r2SCAN+SOC gives Ti2WC2 in R3m a volume of the conventional unit cell (hexagonal axes, Z = 3) of 173.8 Å³.
DFT-r2SCAN gives hcp Y in No. 194 a volume of the unit cell of 67.48 Å³ and a number of atoms in the cell of 2.
r2SCAN+rVV10 gives ZrWO4 in I41/amd a cell volume V (24 atoms) of 250.8 Å³ and a volume per atom of 10.45 Å³.
HSE06+D3(BJ) gives As2SSe2 in R-3m a volume of the unit cell (hexagonal axes, 15 atoms) of 309.5 Å³.
DFT-r2SCAN predicts that orthorhombic Ba₂Pd in No. 62 has a cell volume (Z = 4) of 455.5 Å³.
PET-OMat-S (machine-learned potential) gives trigonal Al₃As₈Ga₅ in No. 156 a unit cell volume of 379.3 Å³ and a number of atoms in the cell of 16.
MACE-MPA-0 (machine-learned potential) gives orthorhombic C₄NbTa₃ in No. 65 a volume of the unit cell of 180.0 Å³, a number of formula units Z of 2 and a volume per atom of 11.25 Å³.
HISS gives IrTeS2 in C2/m a unit cell volume (8 atoms) of 168.0 Å³.